Computed values

Crystal, Space group, Functional, Energy above hull [meV/atom], Cohesive energy [eV/atom], Density [g/cm³]
Cs(NH₃)OH, "P2₁/c, monoclinic", r2SCAN+rVV10, 0.0, 3.40, 3.52